Calculated properties

r2SCAN meta-GGA run on InTiTaO6 [#77] finished: conventional cell volume = 418.7 Å³, number of formula units Z = 4
r²SCAN+U run on CoInF6 [#2] finished: conventional cell volume = 104.6 Å³, number of formula units Z = 1
r2SCAN meta-GGA run on MnAl2Te4 [#82] finished: conventional cell volume (Z = 2) = 450.7 Å³
r²SCAN+D3(BJ) run on γ-InSe finished: conventional cell volume (hexagonal axes, Z = 6) = 354.7 Å³, volume per atom = 29.56 Å³
r2SCAN meta-GGA run on PdTa2Se5 [#12] finished: conventional cell volume = 698.6 Å³, number of formula units Z = 4
rev-vdW-DF2 run on CaTiBr6 [#146] finished: conventional cell volume (hexagonal axes) = 735.8 Å³, number of atoms in the cell = 24
PBE0 run on Ge2Si5C [#82] finished: conventional cell volume (16 atoms) = 279.8 Å³
r2SCAN meta-GGA run on Ti5Co2Pd13 [P4/mmm] finished: conventional cell volume = 287.8 Å³, number of atoms in the cell = 20
r²SCAN+D3(BJ)-ATM run on Y4N2Br3Cl3 [#8] finished: conventional cell volume = 580.2 Å³, number of formula units Z = 2
GFN1-xTB (tight binding) run on rock-salt AlP [Fm-3m] finished: conventional cell volume (8 atoms) = 138.9 Å³
r2SCAN meta-GGA run on ZnScO [#129] finished: conventional cell volume (Z = 2) = 94.98 Å³, volume per atom = 15.83 Å³
PET-OMAD-S (machine-learned potential) run on TaCuS2 [#186] finished: conventional cell volume (Z = 2) = 126.5 Å³, volume per atom = 15.81 Å³
PET-OMat-S+D3(BJ) (machine-learned potential) run on YBiV2O8 [I-4m2] finished: conventional cell volume = 336.7 Å³, number of atoms in the cell = 24
WC run on ordered Hf0.5Zr0.5Ge [#59] finished: conventional cell volume = 149.6 Å³, number of atoms in the cell = 8
r2SCAN meta-GGA run on Ti11Rh4Zn9 [Cmmm] finished: conventional cell volume (48 atoms) = 741.1 Å³
r2SCAN meta-GGA run on CaIrAs [#198] finished: conventional cell volume = 259.8 Å³, number of formula units Z = 4, volume per atom = 21.65 Å³